DFT results

crystal  symmetry  system  theory  S (300 K, doping 1e+18 cm⁻³) [μV/K]  S (300 K, doping 1e+19 cm⁻³) [μV/K]  S (300 K, doping 1e+20 cm⁻³) [μV/K]
Sr2GeSe2S2  No. 40  electron carriers  r2SCAN + SOC  -414  -223  -75